crystal	symmetry	system	theory	result
Fe₃Ir	#225	-	r²SCAN	states at the Fermi level 0.28 per eV per atom
ordered Cd₀.₈Hg₀.₂Te₀.₄Se₀.₆	#8	(100) plane strained biaxially by +3%	r²SCAN	lattice constant a 7.525 Å; lattice constant b 4.604 Å; lattice constant c 18.96 Å; density 5.828 g/cm³; mean distance to the nearest neighbour 2.721 Å; shortest distance from Hg to its first shell of neighbours 2.714 Å